DFT results

At the r²SCAN level, LaTiN₂ (space group P4/nmm) shows an ωp of 3.63 eV, an rms Fermi velocity ⟨v_F²⟩^(1/2) of 4.71 ×10⁵ m/s, a figure of merit ρ0λ of 18.0 ×10⁻¹⁶ Ω m², a lowest plasma frequency ωp of 3.38 eV, a ħω_p (max) of 3.76 eV and a ρ0λ along the best axis of 16.9 ×10⁻¹⁶ Ω m².